First-principles data

CsAgBr2 in Cmcm by r2SCAN+rVV10 => total spin moment 0.00 μB per formula unit
Fe6CoAl in P4/mmm by WC => total spin moment 14.93 μB per formula unit
Sc2HfRu3Si3 in Amm2 by r²SCAN => total spin moment 0.10 μB per formula unit
GdY3Ga4O12 in Pm by PBEsol (remark: another spin order may be lower) => total spin moment 7.0 μB per formula unit
SrLu2O2F4 in P21/c by r2SCAN+rVV10 => total spin moment 0.00 μB per formula unit
FeIrCu2 in P4mm by LDA (remark: not the ground state) => total spin moment 2.07 μB per formula unit
FrAl2SbTe2 in P-4m2 by r2SCAN+D4 => total spin moment 0.00 μB per formula unit
YAcCl6 in P-3 by r2SCAN+rVV10 => total spin moment 0.00 μB per formula unit
Cu3Ga in Pmmn by r²SCAN => total spin moment 0.00 μB per formula unit
Na5Ru19P12 in P-62m by r²SCAN (remark: the magnetic order is undecided) => total spin moment 1.66 μB per formula unit
LiPdPtZn in I4/mmm by r2SCAN+rVV10 => total spin moment 0.00 μB per formula unit
Sc8NiIn23 in P4/mmm by r²SCAN => total spin moment 0.00 μB per formula unit
CoIr in P4mm by r²SCAN (remark: another spin order may be lower) => total spin moment 2.22 μB per formula unit
Tl3Lu2Br9 in P-3m1 by PBE => total spin moment 0.00 μB per formula unit
YMn2B2 in I4/mmm by r²SCAN => total spin moment 0.00 μB per formula unit
MgCd3Te4 in Pmn21 by r²SCAN => total spin moment 0.00 μB per formula unit
PrCo2Ge2 in I4/mmm by r²SCAN (remark: 4f moments left out) => total spin moment 0.00 μB per formula unit
AuMnSb in I-4m2 by AM05 => total spin moment 0.00 μB per formula unit
BeCrP2O7 in P21 by r2SCAN+U (remark: the magnetic order is undecided) => total spin moment 4.00 μB per formula unit
orthorhombic LaTiO3 in Pnma by HSE06 => total spin moment 0.00 μB per formula unit
CoNi2Cu4 in Imm2 by PBE (remark: another spin order may be lower) => total spin moment 2.23 μB per formula unit
Rb6MgSi8 in Pa-3 by r²SCAN => total spin moment 0.00 μB per formula unit
AgHg2GaS4 in Pmn21 by r²SCAN => total spin moment 0.00 μB per formula unit
Zr5O2N in C2/c by r²SCAN => total spin moment 0.00 μB per formula unit
Be5W2N6 in P3m1 by PBE => total spin moment 0.00 μB per formula unit
ThFe2 in Fd-3m by r²SCAN => total spin moment 3.79 μB per formula unit
Co3In2B2 in Cmmm by r²SCAN (remark: another spin order may be lower) => total spin moment 2.96 μB per formula unit
Fe3C2 in Cmcm by HISS (remark: doubtful: it relaxed to a cell whose proportions differ from the given one's by over 8%; another spin order may be lower) => total spin moment 7.98 μB per formula unit
K2Sc9Te10 in P-3m1 by r2SCAN+rVV10 (remark: the magnetic order is undecided) => total spin moment 1.61 μB per formula unit
NaAgCd2B2S6 in P1 by r2SCAN+rVV10 => total spin moment 0.00 μB per formula unit
NaPb2NbO5 in P4mm by vdW-DF-cx => total spin moment 0.00 μB per formula unit
ScTiGe in I4/mmm by PBE => total spin moment 0.00 μB per formula unit